Simulation summary

When Na$_{5}$TaO$_{5}$ (space group C2/c, monoclinic) is calculated with r2SCAN, the root-mean-square displacement of Na along one axis at 0 K is 0.063 Å, the root-mean-square displacement of Ta along one axis at 0 K is 0.029 Å and the root-mean-square displacement of O along one axis at 0 K is 0.060 Å. We ran r2SCAN on RuAl2 (space group I4/mmm) and found that its root-mean-square displacement of Ru along one axis at 0 K is 0.031 Å and its root-mean-square displacement of Al along one axis at 0 K is 0.047 Å. When C₂H₃O₇PU (space group P2₁/c, monoclinic) is calculated with r2SCAN+rVV10, the root-mean-square displacement of U along one axis at 0 K is 0.031 Å, the root-mean-square displacement of H along one axis at 0 K is 0.137 Å, the root-mean-square displacement of C along one axis at 0 K is 0.062 Å, the root-mean-square displacement of P along one axis at 0 K is 0.042 Å and the root-mean-square displacement of O along one axis at 0 K is 0.067 Å. We ran r2SCAN on TmRh₃C (space group #221) and found that its root-mean-square displacement of Tm along one axis at 0 K is 0.032 Å, its root-mean-square displacement of Rh along one axis at 0 K is 0.036 Å and its root-mean-square displacement of C along one axis at 0 K is 0.057 Å. We ran r2SCAN+U on Cs$_{2}$NaMnF$_{6}$ (space group C2/m, monoclinic) and found that its root-mean-square displacement of Cs along one axis at 0 K is 0.046 Å, its root-mean-square displacement of Na along one axis at 0 K is 0.063 Å, its root-mean-square displacement of Mn along one axis at 0 K is 0.043 Å and its root-mean-square displacement of F along one axis at 0 K is 0.070 Å. When Pd$_{7}$Se$_{4}$ (space group P2$_{1}$2$_{1}$2, orthorhombic) is calculated with r2SCAN, the root-mean-square displacement of Pd along one axis at 0 K is 0.040 Å and the root-mean-square displacement of Se along one axis at 0 K is 0.040 Å. We ran r2SCAN on Zr$_{2}$Ni$_{2}$AlSb (space group I$\bar{4}$2d, tetragonal) and found that its root-mean-square displacement of Zr along one axis at 0 K is 0.034 Å, its root-mean-square displacement of Ni along one axis at 0 K is 0.040 Å, its root-mean-square displacement of Al along one axis at 0 K is 0.049 Å and its root-mean-square displacement of Sb along one axis at 0 K is 0.032 Å. When CuZrNS (space group R$\bar{3}$m, rhombohedral) is calculated with r2SCAN, the root-mean-square displacement of Cu along one axis at 0 K is 0.052 Å, the root-mean-square displacement of Zr along one axis at 0 K is 0.033 Å, the root-mean-square displacement of N along one axis at 0 K is 0.051 Å and the root-mean-square displacement of S along one axis at 0 K is 0.049 Å. We ran r2SCAN+U on MgFe$_{2}$O$_{5}$ (space group Cmcm, orthorhombic) and found that its root-mean-square displacement of Mg along one axis at 0 K is 0.050 Å, its root-mean-square displacement of Fe along one axis at 0 K is 0.037 Å and its root-mean-square displacement of O along one axis at 0 K is 0.057 Å. When Cr2MoO6 (space group P42/mnm) is calculated with r2SCAN+U, the root-mean-square displacement of Cr along one axis at 0 K is 0.036 Å, the root-mean-square displacement of Mo along one axis at 0 K is 0.031 Å and the root-mean-square displacement of O along one axis at 0 K is 0.052 Å. We ran r2SCAN+U on TaVO4 (space group P2/c) and found that its root-mean-square displacement of Ta along one axis at 0 K is 0.027 Å, its root-mean-square displacement of V along one axis at 0 K is 0.037 Å and its root-mean-square displacement of O along one axis at 0 K is 0.052 Å. When Ti$_{3}$Se (space group Cmcm, orthorhombic) is calculated with r2SCAN, the root-mean-square displacement of Ti along one axis at 0 K is 0.043 Å and the root-mean-square displacement of Se along one axis at 0 K is 0.036 Å. When TlErSe$_{2}$ (space group R$\bar{3}$m, rhombohedral) is calculated with r2SCAN+rVV10, the root-mean-square displacement of Tl along one axis at 0 K is 0.045 Å, the root-mean-square displacement of Er along one axis at 0 K is 0.035 Å and the root-mean-square displacement of Se along one axis at 0 K is 0.043 Å. We ran r2SCAN on Cs3MgH5 (space group I4/mcm) and found that its root-mean-square displacement of Cs along one axis at 0 K is 0.054 Å, its root-mean-square displacement of Mg along one axis at 0 K is 0.071 Å and its root-mean-square displacement of H along one axis at 0 K is 0.182 Å. When LiSrAs (space group Pnma) is calculated with r2SCAN, the root-mean-square displacement of Li along one axis at 0 K is 0.093 Å, the root-mean-square displacement of Sr along one axis at 0 K is 0.045 Å and the root-mean-square displacement of As along one axis at 0 K is 0.044 Å. When CaPdSeO$_{6}$ (space group P312, trigonal) is calculated with r2SCAN, the root-mean-square displacement of Ca along one axis at 0 K is 0.048 Å, the root-mean-square displacement of Pd along one axis at 0 K is 0.030 Å, the root-mean-square displacement of Se along one axis at 0 K is 0.032 Å and the root-mean-square displacement of O along one axis at 0 K is 0.054 Å. We ran r2SCAN+U on Y2CoMnO6 (space group P21/c) and found that its root-mean-square displacement of Y along one axis at 0 K is 0.035 Å, its root-mean-square displacement of Co along one axis at 0 K is 0.038 Å, its root-mean-square displacement of Mn along one axis at 0 K is 0.034 Å and its root-mean-square displacement of O along one axis at 0 K is 0.054 Å. When GaSiAsSe (space group P3m1, trigonal) is calculated with r2SCAN+rVV10, the root-mean-square displacement of Ga along one axis at 0 K is 0.045 Å, the root-mean-square displacement of Si along one axis at 0 K is 0.050 Å, the root-mean-square displacement of As along one axis at 0 K is 0.043 Å and the root-mean-square displacement of Se along one axis at 0 K is 0.043 Å. We ran r2SCAN on Ca$_{4}$HoO(BO$_{3}$)$_{3}$ (space group Cm, monoclinic) and found that its root-mean-square displacement of Ca along one axis at 0 K is 0.049 Å, its root-mean-square displacement of Ho along one axis at 0 K is 0.033 Å, its root-mean-square displacement of B along one axis at 0 K is 0.053 Å and its root-mean-square displacement of O along one axis at 0 K is 0.061 Å. When hexagonal Lu$_{2}$O$_{3}$ is calculated with r2SCAN, the root-mean-square displacement of Lu along one axis at 0 K is 0.030 Å and the root-mean-square displacement of O along one axis at 0 K is 0.056 Å. When double perovskite Sr$_{2}$FeSbO$_{6}$ (space group P2$_{1}$/c, monoclinic) is calculated with r2SCAN+U, the root-mean-square displacement of Sr along one axis at 0 K is 0.041 Å, the root-mean-square displacement of Fe along one axis at 0 K is 0.038 Å, the root-mean-square displacement of Sb along one axis at 0 K is 0.027 Å and the root-mean-square displacement of O along one axis at 0 K is 0.059 Å. When ScFe$_{6}$Sn$_{6}$ (space group P6/mmm, hexagonal) is calculated with r2SCAN, the root-mean-square displacement of Sc along one axis at 0 K is 0.050 Å, the root-mean-square displacement of Fe along one axis at 0 K is 0.042 Å and the root-mean-square displacement of Sn along one axis at 0 K is 0.035 Å. When WC-type ZrTe is calculated with r2SCAN, the root-mean-square displacement of Zr along one axis at 0 K is 0.036 Å and the root-mean-square displacement of Te along one axis at 0 K is 0.033 Å. We ran r2SCAN+rVV10 on TiSb$_{3}$S$_{8}$ (space group R$\bar{3}$m, rhombohedral) and found that its root-mean-square displacement of Ti along one axis at 0 K is 0.050 Å, its root-mean-square displacement of Sb along one axis at 0 K is 0.040 Å and its root-mean-square displacement of S along one axis at 0 K is 0.055 Å. When NiAs-type ScTe (space group P63/mmc) is calculated with r2SCAN+rVV10, the root-mean-square displacement of Sc along one axis at 0 K is 0.050 Å and the root-mean-square displacement of Te along one axis at 0 K is 0.037 Å. When Rb$_{2}$CoSe$_{2}$ (space group Ibam, orthorhombic) is calculated with r2SCAN+rVV10, the root-mean-square displacement of Rb along one axis at 0 K is 0.055 Å, the root-mean-square displacement of Co along one axis at 0 K is 0.049 Å and the root-mean-square displacement of Se along one axis at 0 K is 0.049 Å. We ran r2SCAN+rVV10 on CdI2-type MgI$_{2}$ (space group P$\bar{3}$m1, trigonal) and found that its root-mean-square displacement of Mg along one axis at 0 K is 0.066 Å and its root-mean-square displacement of I along one axis at 0 K is 0.045 Å. When MgCdGe$_{2}$As$_{4}$ (space group I$\bar{4}$, tetragonal) is calculated with r2SCAN+rVV10, the root-mean-square displacement of Mg along one axis at 0 K is 0.061 Å, the root-mean-square displacement of Cd along one axis at 0 K is 0.046 Å, the root-mean-square displacement of Ge along one axis at 0 K is 0.042 Å and the root-mean-square displacement of As along one axis at 0 K is 0.043 Å. We ran r2SCAN on La3V2N6 (space group I4/mmm) and found that its root-mean-square displacement of La along one axis at 0 K is 0.032 Å, its root-mean-square displacement of V along one axis at 0 K is 0.037 Å and its root-mean-square displacement of N along one axis at 0 K is 0.057 Å. When Bi₂Cs₃K₂Rb (space group P3m1, trigonal) is calculated with r2SCAN+rVV10, the root-mean-square displacement of Cs along one axis at 0 K is 0.056 Å, the root-mean-square displacement of Rb along one axis at 0 K is 0.065 Å, the root-mean-square displacement of K along one axis at 0 K is 0.077 Å and the root-mean-square displacement of Bi along one axis at 0 K is 0.045 Å. When Cu2ZnSiSe4 (space group Pmn21) is calculated with r2SCAN, the root-mean-square displacement of Cu along one axis at 0 K is 0.053 Å, the root-mean-square displacement of Zn along one axis at 0 K is 0.049 Å, the root-mean-square displacement of Si along one axis at 0 K is 0.048 Å and the root-mean-square displacement of Se along one axis at 0 K is 0.042 Å. When V$_{3}$S$_{4}$ (space group P6$_{3}$/m, hexagonal) is calculated with r2SCAN, the root-mean-square displacement of V along one axis at 0 K is 0.044 Å and the root-mean-square displacement of S along one axis at 0 K is 0.047 Å.